formula  symmetry  method  result
Pb2MgZn7Sn2O8  P1  r2SCAN+rVV10  unit cell volume 306.2 Å³; number of formula units Z 1
ZrS2  Fm-3m  PBE  unit cell volume (Z = 4) 245.4 Å³; volume per atom 20.45 Å³
MgScAgTl  F-43m  PET-OMat-S (machine-learned potential)  unit cell volume 336.3 Å³; number of atoms in the cell 16
Mg2V4B10F  C2/m  r2SCAN  unit cell volume 297.8 Å³; number of atoms in the cell 34; volume per atom 8.760 Å³